TiO in P$\bar{6}$m2; PBEsol+DMFT; largest lasting moment of a d shell in the paramagnet: 0.000 μB; largest instantaneous moment of a d shell: 1.450 μB
MnCa$_{2}$O$_{4}$ in I4/mmm; PBEsol+DMFT (remark: not the ground state); largest lasting moment of a d shell in the paramagnet: 2.890 μB; largest instantaneous moment of a d shell: 3.099 μB
Ag$_{3}$Au$_{4}$Pd in I4/mmm; PBEsol+DMFT; largest lasting moment of a d shell in the paramagnet: 0.011 μB; largest instantaneous moment of a d shell: 0.585 μB; mass enhancement of the quasiparticles: 1.006
Sn$_{2}$CoCu$_{4}$Ag in Pmm2, +2% biaxial strain in the (010) plane, other dimensions held; PBEsol+DMFT; largest lasting moment of a d shell in the paramagnet: 1.069 μB; largest instantaneous moment of a d shell: 1.632 μB; mass enhancement of the quasiparticles: 2.364
Fe$_{3}$Zr$_{2}$Ge in P6$_{3}$/mmc; PBEsol+DMFT; largest lasting moment of a d shell in the paramagnet: 1.159 μB; largest instantaneous moment of a d shell: 2.079 μB
NiMg$_{2}$O$_{4}$ in Imma, nickel-site gold, 1 in 8; PBEsol+DMFT; largest lasting moment of a d shell in the paramagnet: 0.519 μB; largest instantaneous moment of a d shell: 1.246 μB
CoNbSi in F$\bar{4}$3m; PBEsol+DMFT; largest lasting moment of a d shell in the paramagnet: 0.061 μB; largest instantaneous moment of a d shell: 1.714 μB
Fe3Al, (10-10) film, about 9 Å thick ({10-10} on the underlying hexagonal axes); PBEsol+DMFT; largest lasting moment of a d shell in the paramagnet: 2.033 μB; largest instantaneous moment of a d shell: 2.450 μB
AlNiLaMg in Cmc2$_{1}$; PBEsol+DMFT; largest lasting moment of a d shell in the paramagnet: 0.031 μB; largest instantaneous moment of a d shell: 0.954 μB; mass enhancement of the quasiparticles: 1.055
FeIr3 in P4/mmm, Mg substituting for Ir (site 1 of 2), 1 in 24; PBEsol+DMFT; largest lasting moment of a d shell in the paramagnet: 0.969 μB; largest instantaneous moment of a d shell: 2.100 μB
Co2S25 in P1, far pair; PBEsol+DMFT; largest lasting moment of a d shell in the paramagnet: 1.673 μB; largest instantaneous moment of a d shell: 1.856 μB
Ni$_{3}$Pt$_{2}$Mn in Pmmm, at 4 GPa; PBEsol+DMFT; largest lasting moment of a d shell in the paramagnet: 3.589 μB; largest instantaneous moment of a d shell: 3.745 μB